Computed values

- tetragonal CuNiTeO$_6$ (P4$_2$nm): r²SCAN+U intraband plasma frequency 0.30 eV, Fermi velocity v$_F$ (rms) 1.11 ×10⁵ m/s, interconnect figure of merit ρλ 689 ×10⁻¹⁶ Ω m², lowest free-carrier plasma energy 0.29 eV, largest principal plasma frequency 0.31 eV, ρ × λ (best axis) 635 ×10⁻¹⁶ Ω m²
- tetragonal Mn$_2$Ni$_2$IrPtAl$_2$ (P-4m2): r2SCAN intraband plasma frequency 5.44 eV, Fermi velocity v$_F$ (rms) 5.83 ×10⁵ m/s, interconnect figure of merit ρλ 11.2 ×10⁻¹⁶ Ω m², lowest free-carrier plasma energy 5.39 eV, largest principal plasma frequency 5.53 eV, ρ × λ (best axis) 10.7 ×10⁻¹⁶ Ω m²
- LiPd5Tl2 (I4/mmm): r2SCAN intraband plasma frequency 4.46 eV, Fermi velocity v$_F$ (rms) 5.55 ×10⁵ m/s, interconnect figure of merit ρλ 14.9 ×10⁻¹⁶ Ω m², lowest free-carrier plasma energy 4.10 eV, largest principal plasma frequency 5.12 eV, ρ × λ (best axis) 12.6 ×10⁻¹⁶ Ω m²
- B19 WIr (Pmma): r2SCAN intraband plasma frequency 6.59 eV, Fermi velocity v$_F$ (rms) 6.46 ×10⁵ m/s, interconnect figure of merit ρλ 7.73 ×10⁻¹⁶ Ω m², lowest free-carrier plasma energy 6.26 eV, largest principal plasma frequency 7.01 eV, ρ × λ (best axis) 6.78 ×10⁻¹⁶ Ω m²